Calculated properties

Formula & Space group & System & Theory & Remark & Cleavage energy E_cl [J/m^2] \\
\hline
InGaSSe & R3m, rhombohedral & 2D slab, 2 layers & PBE+D3(BJ) & - & 0.32 \\
TaSnSe4 & P2/m, monoclinic & 2D slab, 1 layer & r2SCAN+rVV10 & doubtful: it includes the strain energy of another functional's geometry & 0.30 \\
CoPd5I2 & I4/mmm, tetragonal & 2D slab, 1 layer & rVV10 & - & 0.53 \\
SnGeSeTe & P2_1/m, monoclinic & 2D slab, 1 layer & rev-vdW-DF2 & doubtful & 0.47 \\
ordered GaTe0.5Se0.5 & P3m1, trigonal & 2D slab, 2 layers & PBE+D3(BJ) & - & 0.34 \\
Cd2AsI & P3m1, trigonal & 2D slab, 1 layer & PET-OMAD-S+D3(BJ) (machine-learned potential) & - & 0.39 \\
hexagonal GaTe & P63/mmc & sheet, 3 layers & PBE+D3(BJ) & - & 0.31 \\
alpha-PbO & - & 2D slab, 2 layers & DFT (LDA) & - & 0.33 \\